Simulation summary

[r2SCAN+U+rVV10] WTeCl9 in P-1, no. 2: unit cell volume (Z = 2) = 589.6 Å³